DFT results

When Mn2TiS4 in Cm is calculated with DFT (r2SCAN), the modulus of rigidity is 32 GPa and the elastic modulus is 82 GPa.
When K substituting for Ba (K_Ba) in B1 barium telluride is calculated with hybrid DFT (HSE06) (remark: further charges may be stable), the transition level ε(0/−) measured from the VBM is 0.08 eV and the transition level ε(0/−) measured down from the CBM is 2.23 eV.
We ran DFT (r2SCAN) on BaCu4P2 in R-3m (-2% biaxial strain parallel to (0001)) and found that its perpendicular strain ε⊥ along the (0001) normal is 1.408 %.
When Rb2PdI4 in P4/mmm is calculated with r²SCAN+rVV10, the cell volume per atom is 44.0 A^3/atom.
When GaMoF6 in R-3 is calculated with r²SCAN+U, the electron effective mass mn* (density of states) is 2.0 m_e, the NC (300 K) is 7e+19 cm⁻³, the energy offset of the next same-spin conduction band is 0.98 eV, the separation between Ec↑ and Ec↓ is 0.30 eV, the hole mass is 21 m_e and the hole DOS effective mass is 18 m_e.
We ran DFT (r2SCAN) on W2CoRh in P4/mmm and found that its electric field gradient Vzz at W is 8.20 ×10²¹ V/m², its η of the EFG at W is 0.00, its electric field gradient Vzz at Co is -3.52 ×10²¹ V/m², its η of the EFG at Co is 0.00, its magnitude of the Co quadrupole coupling constant is 35.7 MHz and its maximum cobalt nuclear quadrupole resonance (NQR) frequency is 7.66 MHz.
We ran TPSS on PtRu3 in Pm-3m and found that its electronic density of states near the Fermi level (within about 0.2 eV) is 1.016 states/eV per atom and its average electron speed at the Fermi level is 6.031 10⁵ m/s.
We ran DFT (r2SCAN) on Ti6OS2 in C2/m and found that its ρλ product along the least favorable axis is 28.5 ×10⁻¹⁶ Ω m².